DFT results

Q: What does PET-MAD-S 1.6 (machine-learned potential) give for In2GaAlAs4 (space group Pmm2)?
A: The unit-cell volume is 204.2 Å³ and the number of atoms in the cell is 8.

Task: estimate the r2SCAN+SOC result for tetragonal IrRuSc2 (space group P4/mmm).
Answer: unit cell volume (4 atoms) 65.53 Å³ and volume per atom 16.38 Å³

Q: What does PET-OMAD-S (machine-learned potential) give for Al5Bi2As2Sb (space group R3m)?
A: The conventional cell volume (hexagonal axes) is 826.0 Å³ and the number of atoms in the cell is 30.

Q: What does hybrid DFT (HSE06) give for orthorhombic ordered Ta0.5Nb2.5W2Mo2 (space group Amm2)?
A: The cell volume is 460.2 Å³ and the number of atoms in the cell is 28.

Q: What does DFT-PBEsol give for triclinic AlAsSSe3 (space group P1)?
A: The unit cell volume is 152.5 Å³ and the number of formula units Z is 1.

Q: What does hybrid DFT (HSE06) give for cubic Sn2Cu (space group Fm-3m)?
A: The unit-cell volume (Z = 4) is 269.2 Å³.

Q: What does DFT (r2SCAN) give for Li2Sc3Ti2Ga3H8 (space group P4/mmm)?
A: The conventional cell volume (Z = 1) is 192.1 Å³ and the volume per atom is 10.67 Å³.

Task: estimate the DFT (r2SCAN) result for Ti8C4O3N (space group R-3m).
Answer: unit cell volume (hexagonal axes) 476.6 Å³ and number of formula units Z 3

Task: estimate the r2SCAN+rVV10 result for monoclinic Mo2Na3Br9 (space group Cm).
Answer: cell volume V (Z = 2) 813.1 Å³

Task: estimate the DFT (r2SCAN) result for hexagonal CuSrSi (space group P63/mmc).
Answer: volume of the unit cell (Z = 2) 135.5 Å³ and volume per atom 22.59 Å³

Task: estimate the DFT (r2SCAN) result for MoW2Ru9 (space group P-3m1).
Answer: conventional cell volume (12 atoms) 168.7 Å³

Task: estimate the r2SCAN+rVV10 result for Cs2NaPtH5 (space group P4/mmm).
Answer: volume of the unit cell 165.8 Å³, number of formula units Z 1 and volume per atom 18.42 Å³